We ran DFT (r2SCAN) on Y2Fe2In intermetallic (space group No. 65) and found that its E_f is -0.15 eV per atom.